Calculated properties

compound & space group & method & result \\
\hline
ScCa2BaO4F & No. 140 & GGA-PBEsol & unit cell volume (36 atoms) 511.4 Å³ \\
AlIn2GaO6 & P-6m2 & vdW-DF3-opt1 & unit cell volume (10 atoms) 113.0 Å³; volume per atom 11.30 Å³ \\